Simulation summary

crystal & symmetry & theory & result & experimental value \\
\hline
Ti8IrSn2 & Immm, No. 71 & r²SCAN & energy above the convex hull 95 meV/atom; E_coh per atom 5.02 eV atom⁻¹; D(E_F) 0.82 per eV per atom; unrenormalized Sommerfeld coefficient γ_0 21.3 mJ/(mol K²); theoretical density 6.88 g/cm^3; ΔH_f (incl. SOC) -0.370 eV atom⁻¹ & - \\
pseudobrookite MgTi2O5 & - & r²SCAN, quasi-harmonic to first order, at constant pressure, with the electrons' part, if any & constant-pressure heat capacity C_p at 300 K computed with the r2SCAN functional 148.8 J/(mol K) & heat capacity = 147 J/(mol K) (298.15 K) \\